Calculated properties

lead sulfate (PbSO4) (No. 31) by PBE => unit cell volume (12 atoms) 189.8 Å³
Ca2ScTaO6 (P4/mmm) by PBEsol => volume of the unit cell 128.1 Å³, number of formula units Z 1
MnCdC2O6 (R-3) by PET-OMat-S (machine-learned potential) => unit cell volume (hexagonal axes, 30 atoms) 341.7 Å³
Ag3CaSr2 (No. 164) by PBEsol => volume of the conventional unit cell (12 atoms) 323.4 Å³, volume per atom 26.95 Å³
Mn6Ge2CN (No. 115) by r²SCAN => cell volume V 128.5 Å³, number of formula units Z 1
silver(II) fluoride (AgF2) (No. 15) by r²SCAN => unit-cell volume (Z = 4) 184.9 Å³, volume per atom 15.41 Å³
MnSO4 (Cmcm) by PBE+U => volume of the unit cell 307.9 Å³, number of formula units Z 4
Ba6Sn2NBr (P21/c) by HSEsol => cell volume V (20 atoms) 757.4 Å³, volume per atom 37.87 Å³
H (Cmce) by LDA => volume of the unit cell (8 atoms) 56.41 Å³
K2AuP (Cmcm) by r²SCAN => cell volume (16 atoms) 446.7 Å³, volume per atom 27.92 Å³
InFeRuTa (No. 216) by PBEsol => volume of the conventional unit cell (Z = 4) 237.0 Å³, volume per atom 14.81 Å³
K2Br3 (No. 167) by CHGNet 0.3.0 (machine-learned potential) => conventional cell volume (hexagonal axes, 30 atoms) 1098 Å³
Sn3Al3Zr10 (No. 189) by SevenNet-0 (machine-learned potential) => unit cell volume (Z = 1) 355.1 Å³, volume per atom 22.19 Å³
MgCa2S3 (No. 164) by PBEsol => volume of the conventional unit cell 123.8 Å³, number of formula units Z 1
Pt6Pd3RuMn2 (No. 164) by r²SCAN => unit-cell volume (Z = 1) 179.8 Å³
Ga3PtMg3Ge2 (No. 189) by r²SCAN => volume of the unit cell 158.0 Å³, number of atoms in the cell 9